Simulation summary

Task: estimate the r²SCAN result for Ca5Si4 (C2/m) (remark: metallic, and in good metals electrons carry most of the heat).
Answer: B/G ratio 1.40, v<sub>l</sub> 6.39 km s⁻¹, transverse wave speed c<sub>T</sub> 3.87 km s⁻¹, Debye sound velocity v<sub>D</sub> 4.27 km s⁻¹, Debye temperature 435 K and amorphous limit of the lattice thermal conductivity 0.92 W/mK

Q: What does r²SCAN give for pyrochlore Dy<sub>2</sub>Sn<sub>2</sub>O<sub>7</sub>?
A: The B/G ratio is 1.83, the v<sub>l</sub> is 6.41 km s⁻¹, the transverse wave speed c<sub>T</sub> is 3.61 km s⁻¹, the Debye sound velocity v<sub>D</sub> is 4.01 km s⁻¹, the Debye temperature is 512 K and the amorphous limit of the lattice thermal conductivity is 1.4 W/mK.

Q: What does r²SCAN+U give for La<sub>2</sub>NiInO<sub>6</sub> (P2<sub>1</sub>/c)?
A: The B/G ratio is 2.37, the v<sub>l</sub> is 5.68 km s⁻¹, the transverse wave speed c<sub>T</sub> is 2.95 km s⁻¹, the Debye sound velocity v<sub>D</sub> is 3.30 km s⁻¹, the Debye temperature is 419 K and the amorphous limit of the lattice thermal conductivity is 1.2 W/mK.

Task: estimate the r²SCAN result for ErAgGe (P-62m) (remark: metallic, and in good metals electrons carry most of the heat).
Answer: B/G ratio 1.62, v<sub>l</sub> 4.26 km s⁻¹, transverse wave speed c<sub>T</sub> 2.48 km s⁻¹, Debye sound velocity v<sub>D</sub> 2.75 km s⁻¹, Debye temperature 301 K and amorphous limit of the lattice thermal conductivity 0.69 W/mK

Task: estimate the r²SCAN+rVV10 result for NaCl-type BaPo.
Answer: B/G ratio 1.73, v<sub>l</sub> 2.87 km s⁻¹, transverse wave speed c<sub>T</sub> 1.64 km s⁻¹, Debye sound velocity v<sub>D</sub> 1.82 km s⁻¹, Debye temperature 152 K and amorphous limit of the lattice thermal conductivity 0.27 W/mK

Q: What does r²SCAN give for Y<sub>2</sub>CoAgC (P4/mmm) (remark: metallic, and in good metals electrons carry most of the heat)?
A: The B/G ratio is 1.86, the v<sub>l</sub> is 5.28 km s⁻¹, the transverse wave speed c<sub>T</sub> is 2.96 km s⁻¹, the Debye sound velocity v<sub>D</sub> is 3.29 km s⁻¹, the Debye temperature is 371 K and the amorphous limit of the lattice thermal conductivity is 0.90 W/mK.

Q: What does r²SCAN+rVV10 give for LaMg<sub>2</sub>Bi<sub>2</sub> (P-3m1) (remark: metallic, and in good metals electrons carry most of the heat)?
A: The B/G ratio is 2.24, the v<sub>l</sub> is 3.39 km s⁻¹, the transverse wave speed c<sub>T</sub> is 1.79 km s⁻¹, the Debye sound velocity v<sub>D</sub> is 2.00 km s⁻¹, the Debye temperature is 191 K and the amorphous limit of the lattice thermal conductivity is 0.40 W/mK.

Task: estimate the r²SCAN result for ZrTi<sub>2</sub>NiIr<sub>2</sub>Al<sub>3</sub> (Amm2) (remark: metallic, and in good metals electrons carry most of the heat).
Answer: B/G ratio 1.97, v<sub>l</sub> 5.89 km s⁻¹, transverse wave speed c<sub>T</sub> 3.24 km s⁻¹, Debye sound velocity v<sub>D</sub> 3.61 km s⁻¹, Debye temperature 432 K and amorphous limit of the lattice thermal conductivity 1.1 W/mK

Task: estimate the r²SCAN result for Ti<sub>4</sub>WGe<sub>3</sub> (I4/mcm) (remark: metallic, and in good metals electrons carry most of the heat).
Answer: B/G ratio 1.89, v<sub>l</sub> 5.99 km s⁻¹, transverse wave speed c<sub>T</sub> 3.33 km s⁻¹, Debye sound velocity v<sub>D</sub> 3.71 km s⁻¹, Debye temperature 442 K and amorphous limit of the lattice thermal conductivity 1.1 W/mK

Task: estimate the r²SCAN+rVV10 result for La<sub>5</sub>PtTe<sub>4</sub> (I4/mmm) (remark: metallic, and in good metals electrons carry most of the heat).
Answer: B/G ratio 2.11, v<sub>l</sub> 3.70 km s⁻¹, transverse wave speed c<sub>T</sub> 2.00 km s⁻¹, Debye sound velocity v<sub>D</sub> 2.23 km s⁻¹, Debye temperature 208 K and amorphous limit of the lattice thermal conductivity 0.42 W/mK

Task: estimate the r²SCAN result for La<sub>12</sub>Si<sub>5</sub>Bi (Immm) (remark: metallic, and in good metals electrons carry most of the heat).
Answer: B/G ratio 2.17, v<sub>l</sub> 3.49 km s⁻¹, transverse wave speed c<sub>T</sub> 1.87 km s⁻¹, Debye sound velocity v<sub>D</sub> 2.09 km s⁻¹, Debye temperature 198 K and amorphous limit of the lattice thermal conductivity 0.41 W/mK

Task: estimate the r²SCAN+rVV10 result for Mn<sub>2</sub>Se<sub>2</sub>S (R-3m) (remark: metallic, and in good metals electrons carry most of the heat).
Answer: B/G ratio 2.00, v<sub>l</sub> 3.74 km s⁻¹, transverse wave speed c<sub>T</sub> 2.05 km s⁻¹, Debye sound velocity v<sub>D</sub> 2.28 km s⁻¹, Debye temperature 252 K and amorphous limit of the lattice thermal conductivity 0.60 W/mK

Q: What does r²SCAN give for TiNiIr<sub>2</sub> (P4/mmm) (remark: metallic, and in good metals electrons carry most of the heat)?
A: The B/G ratio is 1.81, the v<sub>l</sub> is 5.66 km s⁻¹, the transverse wave speed c<sub>T</sub> is 3.20 km s⁻¹, the Debye sound velocity v<sub>D</sub> is 3.55 km s⁻¹, the Debye temperature is 446 K and the amorphous limit of the lattice thermal conductivity is 1.2 W/mK.

Q: What does r²SCAN+U give for MgNiO<sub>2</sub> (I4<sub>1</sub>/amd)?
A: The B/G ratio is 1.55, the v<sub>l</sub> is 8.23 km s⁻¹, the transverse wave speed c<sub>T</sub> is 4.85 km s⁻¹, the Debye sound velocity v<sub>D</sub> is 5.37 km s⁻¹, the Debye temperature is 764 K and the amorphous limit of the lattice thermal conductivity is 2.3 W/mK.

Q: What does r²SCAN give for BaSrTi2N4 (P4mm)?
A: The B/G ratio is 2.26, the v<sub>l</sub> is 6.06 km s⁻¹, the transverse wave speed c<sub>T</sub> is 3.20 km s⁻¹, the Debye sound velocity v<sub>D</sub> is 3.58 km s⁻¹, the Debye temperature is 429 K and the amorphous limit of the lattice thermal conductivity is 1.1 W/mK.

Task: estimate the r²SCAN result for open-framework Si (Si24).
Answer: B/G ratio 1.61, v<sub>l</sub> 8.47 km s⁻¹, transverse wave speed c<sub>T</sub> 4.93 km s⁻¹, Debye sound velocity v<sub>D</sub> 5.47 km s⁻¹, Debye temperature 584 K and amorphous limit of the lattice thermal conductivity 1.3 W/mK
Experiment gives Si (Fd-3m) a longitudinal speed of sound of 8.43 km/s (approximate) and a transverse speed of sound of 5.84 km/s (approximate, anisotropic). Experiment gives Si (diamond, Fd-3m) a Debye temperature of 625 K (mean value).

Task: estimate the r²SCAN result for Sc<sub>2</sub>Pd<sub>2</sub>Ga<sub>3</sub>Ge (Cm) (remark: metallic, and in good metals electrons carry most of the heat).
Answer: B/G ratio 2.00, v<sub>l</sub> 5.26 km s⁻¹, transverse wave speed c<sub>T</sub> 2.88 km s⁻¹, Debye sound velocity v<sub>D</sub> 3.21 km s⁻¹, Debye temperature 373 K and amorphous limit of the lattice thermal conductivity 0.94 W/mK

Q: What does r²SCAN give for AgAuF5 (P-1)?
A: The B/G ratio is 2.50, the v<sub>l</sub> is 2.83 km s⁻¹, the transverse wave speed c<sub>T</sub> is 1.45 km s⁻¹, the Debye sound velocity v<sub>D</sub> is 1.62 km s⁻¹, the Debye temperature is 194 K and the amorphous limit of the lattice thermal conductivity is 0.52 W/mK.

Q: What does r²SCAN+rVV10 give for BaAgAuGeSe<sub>4</sub> (C2)?
A: The B/G ratio is 2.88, the v<sub>l</sub> is 2.89 km s⁻¹, the transverse wave speed c<sub>T</sub> is 1.41 km s⁻¹, the Debye sound velocity v<sub>D</sub> is 1.58 km s⁻¹, the Debye temperature is 157 K and the amorphous limit of the lattice thermal conductivity is 0.35 W/mK.

Q: What does r²SCAN give for Mg<sub>2</sub>B<sub>2</sub>O<sub>5</sub> (P2<sub>1</sub>/c)?
A: The B/G ratio is 1.95, the v<sub>l</sub> is 8.59 km s⁻¹, the transverse wave speed c<sub>T</sub> is 4.74 km s⁻¹, the Debye sound velocity v<sub>D</sub> is 5.28 km s⁻¹, the Debye temperature is 743 K and the amorphous limit of the lattice thermal conductivity is 2.2 W/mK.

Task: estimate the r²SCAN+U result for Gd3MoO7 (Pnma).
Answer: B/G ratio 1.99, v<sub>l</sub> 5.52 km s⁻¹, transverse wave speed c<sub>T</sub> 3.03 km s⁻¹, Debye sound velocity v<sub>D</sub> 3.38 km s⁻¹, Debye temperature 422 K and amorphous limit of the lattice thermal conductivity 1.1 W/mK

Q: What does r²SCAN give for MoMnIrSi (F-43m) (remark: metallic, and in good metals electrons carry most of the heat)?
A: The B/G ratio is 2.07, the v<sub>l</sub> is 5.84 km s⁻¹, the transverse wave speed c<sub>T</sub> is 3.16 km s⁻¹, the Debye sound velocity v<sub>D</sub> is 3.53 km s⁻¹, the Debye temperature is 442 K and the amorphous limit of the lattice thermal conductivity is 1.2 W/mK.

Q: What does r²SCAN give for BaSnNb2O8 (C2/m)?
A: The B/G ratio is 1.70, the v<sub>l</sub> is 4.07 km s⁻¹, the transverse wave speed c<sub>T</sub> is 2.34 km s⁻¹, the Debye sound velocity v<sub>D</sub> is 2.60 km s⁻¹, the Debye temperature is 299 K and the amorphous limit of the lattice thermal conductivity is 0.73 W/mK.

Q: What does r²SCAN+rVV10 give for CePdBi (F-43m)?
A: The B/G ratio is 2.20, the v<sub>l</sub> is 3.69 km s⁻¹, the transverse wave speed c<sub>T</sub> is 1.97 km s⁻¹, the Debye sound velocity v<sub>D</sub> is 2.20 km s⁻¹, the Debye temperature is 219 K and the amorphous limit of the lattice thermal conductivity is 0.48 W/mK.

Q: What does r²SCAN give for V<sub>15</sub>Al (Pm-3m) (remark: metallic, and in good metals electrons carry most of the heat)?
A: The B/G ratio is 2.98, the v<sub>l</sub> is 6.09 km s⁻¹, the transverse wave speed c<sub>T</sub> is 2.93 km s⁻¹, the Debye sound velocity v<sub>D</sub> is 3.30 km s⁻¹, the Debye temperature is 412 K and the amorphous limit of the lattice thermal conductivity is 1.2 W/mK.

Q: What does r²SCAN give for MgTi<sub>2</sub>Ga<sub>2</sub> (P4/mbm) (remark: metallic, and in good metals electrons carry most of the heat)?
A: The B/G ratio is 1.37, the v<sub>l</sub> is 6.35 km s⁻¹, the transverse wave speed c<sub>T</sub> is 3.86 km s⁻¹, the Debye sound velocity v<sub>D</sub> is 4.27 km s⁻¹, the Debye temperature is 495 K and the amorphous limit of the lattice thermal conductivity is 1.2 W/mK.

Q: What does r²SCAN give for Hf<sub>2</sub>SbAs (P6<sub>3</sub>/mmc) (remark: metallic, and in good metals electrons carry most of the heat)?
A: The B/G ratio is 1.87, the v<sub>l</sub> is 4.42 km s⁻¹, the transverse wave speed c<sub>T</sub> is 2.47 km s⁻¹, the Debye sound velocity v<sub>D</sub> is 2.75 km s⁻¹, the Debye temperature is 294 K and the amorphous limit of the lattice thermal conductivity is 0.67 W/mK.

Task: estimate the r²SCAN result for Y<sub>2</sub>NiRuZn (Imm2) (remark: metallic, and in good metals electrons carry most of the heat).
Answer: B/G ratio 2.87, v<sub>l</sub> 4.59 km s⁻¹, transverse wave speed c<sub>T</sub> 2.24 km s⁻¹, Debye sound velocity v<sub>D</sub> 2.52 km s⁻¹, Debye temperature 280 K and amorphous limit of the lattice thermal conductivity 0.71 W/mK

Q: What does r²SCAN+U give for Mg2NiO3 (P-3m1)?
A: The B/G ratio is 1.44, the v<sub>l</sub> is 8.66 km s⁻¹, the transverse wave speed c<sub>T</sub> is 5.20 km s⁻¹, the Debye sound velocity v<sub>D</sub> is 5.75 km s⁻¹, the Debye temperature is 816 K and the amorphous limit of the lattice thermal conductivity is 2.4 W/mK.

Task: estimate the r²SCAN result for K2NaCa2TiSi7O19(OH) (P-1).
Answer: B/G ratio 1.69, v<sub>l</sub> 6.53 km s⁻¹, transverse wave speed c<sub>T</sub> 3.76 km s⁻¹, Debye sound velocity v<sub>D</sub> 4.17 km s⁻¹, Debye temperature 529 K and amorphous limit of the lattice thermal conductivity 1.4 W/mK

Task: estimate the r²SCAN+rVV10 result for Ca<sub>2</sub>Sn<sub>3</sub>Bi<sub>3</sub> (P-62m) (remark: metallic, and in good metals electrons carry most of the heat).
Answer: B/G ratio 1.82, v<sub>l</sub> 3.08 km s⁻¹, transverse wave speed c<sub>T</sub> 1.73 km s⁻¹, Debye sound velocity v<sub>D</sub> 1.93 km s⁻¹, Debye temperature 185 K and amorphous limit of the lattice thermal conductivity 0.38 W/mK

Q: What does r²SCAN give for alpha-eucryptite (LiAlSiO<sub>4</sub>) (R3)?
A: The B/G ratio is 1.95, the v<sub>l</sub> is 7.90 km s⁻¹, the transverse wave speed c<sub>T</sub> is 4.36 km s⁻¹, the Debye sound velocity v<sub>D</sub> is 4.86 km s⁻¹, the Debye temperature is 646 K and the amorphous limit of the lattice thermal conductivity is 1.8 W/mK.